Computed values

DFT (r2SCAN) predicts that Mg5PtZn4 (P4/mmm) has a density of states at the Fermi level of 0.27 per eV per atom.
DFT (r2SCAN) gives CaAu2Ga5 (C2/m) a density of states at the Fermi level of 0.34 per eV per atom.